{"formula": "CsBeCrSe3", "sg": "#63", "xc": "r2SCAN+rVV10", "M_tot [μB per formula unit]": 0.00}
{"formula": "TlLa3Hf5Se3S10", "sg": "#12", "xc": "r2SCAN", "M_tot [μB per formula unit]": 0.00}
{"formula": "NiPd6Pt2", "sg": "#12", "xc": "r2SCAN", "M_tot [μB per formula unit]": 3.57}
{"formula": "Sc6CoNi", "sg": "#47", "xc": "PBEsol", "remark": "another spin order may be lower", "M_tot [μB per formula unit]": 0.53}
{"formula": "Bi4Ge5O14(BO3)F", "sg": "#6", "xc": "r2SCANh", "M_tot [μB per formula unit]": 0.00}
{"formula": "CsZr18Se4S12", "sg": "#65", "xc": "r2SCAN", "M_tot [μB per formula unit]": 0.00}
{"formula": "half-Heusler DyPtBi", "xc": "LDA (VWN)", "remark": "other calculations of this phase find no net moment", "M_tot [μB per formula unit]": 4.82}
{"formula": "MnPt2Zn", "sg": "#166", "xc": "PBEsol", "M_tot [μB per formula unit]": 0.00}